First-principles data

Task: estimate the HSE06+SOC result for electrons in Ge2La6S14Zn (P3, No. 143).
Answer: Seebeck coefficient (1e+18 cm⁻³ doping, 300 K) -526 uV/K, Seebeck coefficient (1e+19 cm⁻³ doping, 300 K) -330 uV/K and Seebeck coefficient (1e+20 cm⁻³ doping, 300 K) -148 uV/K

Q: What does HSE06+SOC give for electrons in BaScSe2F (P4/mmm)?
A: The maximum power factor divided by relaxation time at 300 K is 4.3 ×10¹⁰ W/(m K² s), the maximum power factor divided by relaxation time at 600 K is 12 ×10¹⁰ W/(m K² s) and the maximum power factor divided by relaxation time at 900 K is 22 ×10¹⁰ W/(m K² s).

Q: What does r2SCAN+rVV10 give for a BiNiRh3Te3Y4(11-20) slab (R3m, No. 160) (nonmagnetic calculation)?
A: The surface energy σ is 1.48 J/m^2.

Q: What does r2SCAN+U give for K3MnO3 (P21/c, No. 14)?
A: The distance to the convex hull is 0.0 meV atom⁻¹ and the ρ_calc is 2.89 g/cm³.

Task: estimate the r²SCAN result for AgAu6Ba2Si (R-3m, No. 166).
Answer: σ_abs/V for a small spherical nanoparticle in water at λ = 400–700 nm 26 μm²/μm³ and σ_abs/V for a small spherical nanoparticle in water at λ = 700–1350 nm 6.4 μm²/μm³

Task: estimate the r2SCAN+rVV10 result for MnS6Ta2 (C2/m, No. 12).
Answer: G-modulus 29.8 GPa, Young's modulus 73.7 GPa, Poisson ratio (ν) 0.23, ρ_calc 5.76 g/cm³, incompressibility K 32.4 GPa and Ranganathan–Ostoja-Starzewski anisotropy index 5.1

Task: estimate the r2SCAN+SOC result for Bi2ITe (R-3m, No. 166) (remark: The undoped crystal's own electrons and holes change the coefficient by 10 μV/K or more up to 10²⁰ per cm³ at 300 K, up to 10²⁰ at 600 K and up to 10²¹ at 900 K, and the second set's often at heavier doping and lower temperature too. Those values, of which some even have their sign reversed, hang on the overlap, and on giving electrons and holes the same relaxation time. r2SCAN can close a real gap. HSE06 gives these bands no gap).
Answer: intrinsic a-axis conductivity per unit relaxation time (σa/τ) at T = 300 K 11 ×10¹⁸ per Ω m s, intrinsic a-axis conductivity per unit relaxation time (σa/τ) at T = 600 K 17 ×10¹⁸ per Ω m s and intrinsic a-axis conductivity per unit relaxation time (σa/τ) at T = 900 K 20 ×10¹⁸ per Ω m s

Q: What does r²SCAN give for N8Ti6W (Fm-3m, No. 225)?
A: The ρ_calc is 6.47 g/cm³, the atomisation energy per atom is 6.56 eV/atom and the density of states at the Fermi level is 0.45 per eV per atom.

Task: estimate the r²SCAN result for Mg2S4SeZn3 (I-4m2, No. 119) (calculated at 300 K).
Answer: frequency ω at which the normalized cumulative κL of 100 nm grains reaches 50% 72 1/cm and frequency ω at which the normalized cumulative κL of 100 nm grains reaches 90% 138 1/cm

Task: estimate the DD-RSH-CAM with spin-orbit coupling result for CuNa2Se4Ta (Fddd, No. 70).
Answer: calculated bandgap 3.17 eV

Task: estimate the GGA-PBEsol result for a neutral Ge-on-Ag antisite in AgBa4Ge (C2/c, No. 15) (supercell size: 24 atoms, reference: pure elements).
Answer: E_form -1.07 eV

Q: What does r²SCAN give for AgZnPdF6 (C2/c)?
A: The E_f is -1.76 eV/atom.